Calculated properties

When CsBiGeS4 (P21/c) is calculated with r2SCAN0, the cell volume V is 835.8 Å³, the number of formula units Z is 4 and the volume per atom is 29.85 Å³. When FeMn2Pt (P4/mmm) is calculated with PBE+rVV10L, the cell volume V is 102.6 Å³, the number of atoms in the cell is 8 and the volume per atom is 12.83 Å³. When Cs3O16Ti8 (C2/m) is calculated with r²SCAN, the cell volume V (Z = 2) is 789.5 Å³ and the volume per atom is 14.62 Å³. We ran r²SCAN on Mg3Sr5 (P63/mcm) and found that its cell volume V (Z = 2) is 696.6 Å³.